DFT results

[r²SCAN] Ag₃Sb (space group Pmm2, #25): shear modulus = 16.2 GPa, Young's modulus = 45.6 GPa, Poisson ratio = 0.41, density = 9.38 g/cm³, hydrostatic bulk modulus = 80.1 GPa, universal anisotropy index = 1.7 [experiment: density 9.75 g/cm³ (dyscrasite, X-ray density from cell)]
[r²SCAN] Ni3In2Se2 (space group R-3m): shear modulus = 34.7 GPa, Young's modulus = 91.1 GPa, Poisson ratio = 0.31, density = 7.80 g/cm³, hydrostatic bulk modulus = 80.2 GPa, universal anisotropy index = 1.0
[r²SCAN] Ta₆NbW₂ (space group C2/m, #12): shear modulus = 70.7 GPa, Young's modulus = 191 GPa, Poisson ratio = 0.35, density = 16.3 g/cm³, hydrostatic bulk modulus = 218 GPa, universal anisotropy index = 0.03
[r2SCAN+rVV10] La₈GeAs₃Se₄ (space group R-3m, #166): shear modulus = 41.4 GPa, Young's modulus = 104 GPa, Poisson ratio = 0.26, density = 6.17 g/cm³, hydrostatic bulk modulus = 71.4 GPa, universal anisotropy index = 1.3
[r2SCAN+rVV10] ScP₂S₆ (space group R3, #146): shear modulus = 10.4 GPa, Young's modulus = 27.0 GPa, Poisson ratio = 0.30, density = 2.44 g/cm³, hydrostatic bulk modulus = 20.5 GPa, universal anisotropy index = 3.4
[r²SCAN] Ti3CN2 (space group P-3m1): shear modulus = 206 GPa, Young's modulus = 498 GPa
[r²SCAN] YCoCdZn₃ (space group R3m, #160): shear modulus = 44 GPa, Young's modulus = 113 GPa
[r²SCAN] half-Heusler TiPtGe (space group F-43m): shear modulus = 67.4 GPa, Young's modulus = 178 GPa, Poisson ratio = 0.32, density = 9.97 g/cm³, hydrostatic bulk modulus = 167 GPa, universal anisotropy index = 0.58
[r2SCAN+rVV10] SrBe2As2 (space group I4/mmm): shear modulus = 35 GPa, Young's modulus = 91 GPa
[r²SCAN] Ba3AgSbO6 (space group R-3c): shear modulus = 37.5 GPa, Young's modulus = 99.3 GPa, Poisson ratio = 0.33, density = 6.61 g/cm³, hydrostatic bulk modulus = 94.7 GPa, universal anisotropy index = 0.69
[r²SCAN] Mn₂Co₂NiPtGa₂ (space group P-4m2, #115): shear modulus = 84.4 GPa, Young's modulus = 219 GPa, Poisson ratio = 0.30, density = 10.2 g/cm³, hydrostatic bulk modulus = 179 GPa, universal anisotropy index = 1.4
[r2SCAN+rVV10] Cs₃NbCl₈ (space group P6₃mc, #186): shear modulus = 5.6 GPa, Young's modulus = 14.8 GPa, Poisson ratio = 0.33, density = 3.32 g/cm³, hydrostatic bulk modulus = 14.2 GPa, universal anisotropy index = 0.29
[r²SCAN] NiAuF (space group Cmc2₁, #36): shear modulus = 36.7 GPa, Young's modulus = 95.8 GPa, Poisson ratio = 0.31, density = 10.3 g/cm³, hydrostatic bulk modulus = 80.7 GPa, universal anisotropy index = 0.58
[r²SCAN] ThMnSiN (space group P4/nmm, #129): shear modulus = 54 GPa, Young's modulus = 134 GPa
[r²SCAN] CaSiTeO₆ (space group P312, #149): shear modulus = 71 GPa, Young's modulus = 180 GPa
[r²SCAN] BaZnSi (space group P6₃/mmc, #194): shear modulus = 34.8 GPa, Young's modulus = 84.3 GPa, Poisson ratio = 0.21, density = 4.75 g/cm³, hydrostatic bulk modulus = 48.3 GPa, universal anisotropy index = 0.09